Ta2Co2AlAs (space group Pmn21) | MACE-MPA-0 (machine-learned potential) | energy relative to the I-42d order: 17.50 meV/atom